[PET-OMat-S (machine-learned potential)] Nb3Au in Pm-3n: unit cell volume (Z = 2) = 144.1 Å³
[DFT-r2SCAN] CaCu₂S₂ in P-3m1: unit cell volume (5 atoms) = 85.45 Å³
[r2SCAN+D3(BJ)] C₄H₅N₃Se in P-1: unit cell volume = 282.0 Å³, number of formula units Z = 2
[DFT-PBEsol] half-Heusler ScPdSb in F-43m: unit cell volume = 249.3 Å³, number of atoms in the cell = 12
[DFT-PBE] In4AsSb3 in P-4m2: unit cell volume (8 atoms) = 277.8 Å³, volume per atom = 34.73 Å³
[PET-OMat-S (machine-learned potential)] Be₂Au in Fd-3m: unit cell volume (Z = 8) = 265.9 Å³
[DFT-r2SCAN] Ta₃WB₃ in R3m: unit cell volume (hexagonal axes, Z = 3) = 270.9 Å³
[DFT-PBEsol] Ba₄Pb₂HfO₈ in I4/mmm: unit cell volume (30 atoms) = 580.2 Å³
[DFT-PBE] Ge₄S₂SeTe in Pmmm: unit cell volume = 181.6 Å³, number of formula units Z = 1
[SevenNet-0 (machine-learned potential)] Ag₂ZnSiO₄ in I-4: unit cell volume = 215.6 Å³, number of atoms in the cell = 16
[DFT-PBEsol] ordered BaAs₀.₂₅P₂.₇₅ in P1: unit cell volume = 391.7 Å³, number of atoms in the cell = 16
[vdW-DF3-opt2] PbIn₂S₂Te₂ in R3m: unit cell volume (hexagonal axes, 21 atoms) = 573.4 Å³
[r2SCAN+rVV10] GdBi3 in P63/mmc: unit cell volume (Z = 2) = 238.3 Å³
[r2SCAN+rVV10] 2H-LiTaS₂ in P6₃/mmc: unit cell volume (8 atoms) = 123.9 Å³
[DFT-HSE06] orthorhombic silver(I) chromate: unit cell volume = 405.4 Å³, number of atoms in the cell = 28
[DFT-PBEsol] ScCd3AlO6 in R3m: unit cell volume (hexagonal axes) = 438.1 Å³, number of atoms in the cell = 33
[DFT-r2SCAN] MgYPt2Si2 in P-3m1: unit cell volume = 104.8 Å³, number of formula units Z = 1
[DFT-r2SCAN] Mg₆AgGa₃ in P2₁/m: unit cell volume (20 atoms) = 381.4 Å³
[DFT-PBEsol] zirconium germanate in P-4m2: unit cell volume = 63.31 Å³, number of formula units Z = 1, volume per atom = 10.55 Å³
[DFT-PBE] ZrHg in P4/mmm: unit cell volume (2 atoms) = 42.96 Å³, volume per atom = 21.48 Å³
[SevenNet-0 (machine-learned potential)] quartz (silicon dioxide) in P3₂21: unit cell volume (Z = 3) = 120.3 Å³
[DFT-r2SCAN] In₅GaSe₈ in I-4: unit cell volume = 753.2 Å³, number of formula units Z = 2
[PET-OMat (a learned potential that was trained on PBE), at its own relaxed structure and not DFT's] cubic cadmium(II) fluoride: unit cell volume (12 atoms) = 165.6 Å³
[DFT-PBE] RbKDy2S4 in C2/m: unit cell volume = 433.5 Å³, number of formula units Z = 2, volume per atom = 27.09 Å³
[DFT-HSE06] In5AlP6 in R3: unit cell volume (hexagonal axes, 36 atoms) = 888.5 Å³
[HISS] Sc₄TiNbIn₆ in I4/mmm: unit cell volume = 509.0 Å³, number of atoms in the cell = 24, volume per atom = 21.21 Å³
[r2SCAN+U+rVV10] Rb3AgMn2Cl9 in P-3m1: unit cell volume = 381.0 Å³, number of atoms in the cell = 15, volume per atom = 25.40 Å³
[RPBE] LiCuCo₂O₄ in C2/m: unit cell volume = 164.0 Å³, number of formula units Z = 2, volume per atom = 10.25 Å³
[GFN1-xTB (tight binding)] TiMo₂SnSe₈ in C2/m (remark: doubtful: it relaxed to a cell whose proportions differ from the given one's by over 8%): unit cell volume (Z = 2) = 511.8 Å³
[DFT-r2SCAN] GaAl₅As₆ in P3m1: unit cell volume = 274.3 Å³, number of formula units Z = 1
[MACE-MPA-0 (machine-learned potential)] TiPdGe in P-62m: unit cell volume = 141.9 Å³, number of formula units Z = 3
[rev-vdW-DF2] As₄TeO₇ in P-1: unit cell volume = 422.4 Å³, number of atoms in the cell = 24